1. 1T-Gd<sub>2</sub>CCl<sub>2</sub> (space group P-3m1): rVV10 unit-cell volume 113.8 Å³, number of formula units Z 1, volume per atom 22.76 Å³